Computed values

The H interstitial in Ba3Si2B6O16 (space group P-1) (under the most favorable growth conditions for the defect) was studied in r2SCAN with HSE06 band edges, where its E_form at the VBM (q = +1) equals -1.78 eV and its E_form at the VBM (q = -1) equals 6.36 eV.